Task: estimate the BEEF-vdW result for TaCoNi (Cmcm).
Answer: cell volume V (12 atoms) 158.0 Å³

Q: What does r2SCAN+rVV10 give for MgSc2TaS6 (Imma)?
A: The cell volume V is 1697 Å³, the number of formula units Z is 8 and the volume per atom is 21.21 Å³.

Q: What does EAM (force field) give for Au7Cu2 (P-31m)?
A: The cell volume V (Z = 1) is 143.5 Å³.

Q: What does PET-OMat-S (machine-learned potential) give for YCu4Al2 (I4/mmm)?
A: The cell volume V is 209.9 Å³ and the number of atoms in the cell is 14.

Q: What does DFT (r2SCAN) give for CaRu4B4 (I41/acd)?
A: The cell volume V (72 atoms) is 828.7 Å³.

Q: What does r2SCAN+rVV10 give for Rb2BaSnTe4 (P21212)?
A: The cell volume V (Z = 2) is 642.7 Å³.

Q: What does DFT (r2SCAN) give for La3Sb2Te (P-3m1)?
A: The cell volume V (Z = 1) is 210.0 Å³.

Task: estimate the r2SCAN+rVV10 result for H2Zn2O3 (P-3m1).
Answer: cell volume V (7 atoms) 59.74 Å³

Q: What does DFT-PBE give for Li2ZrS3 (P21/m)?
A: The cell volume V (Z = 2) is 219.0 Å³ and the volume per atom is 18.25 Å³.

Task: estimate the DFT-PBEsol result for La3CuGa2 (P4/mmm).
Answer: cell volume V 148.0 Å³, number of atoms in the cell 6 and volume per atom 24.67 Å³

Task: estimate the DFT-PBEsol result for MnFeCo2 (P4mm) (remark: doubtful).
Answer: cell volume V (4 atoms) 40.98 Å³

Q: What does rVV10 give for B11 TiAg?
A: The cell volume V (4 atoms) is 70.55 Å³ and the volume per atom is 17.64 Å³.

Task: estimate the r2SCAN+rVV10 result for Ti3Mo2Si3 (P63/mcm).
Answer: cell volume V 239.4 Å³ and number of formula units Z 2

Task: estimate the DFT-PBEsol result for Ti2RhN (R-3m).
Answer: cell volume V (hexagonal axes, 12 atoms) 144.6 Å³

Task: estimate the r2SCAN+D4 result for TiS5 (Cmcm).
Answer: cell volume V (24 atoms) 490.6 Å³ and volume per atom 20.44 Å³

Q: What does r2SCAN+rVV10 give for Na3BiPu2Te6 (C2/m)?
A: The cell volume V is 779.5 Å³ and the number of atoms in the cell is 24.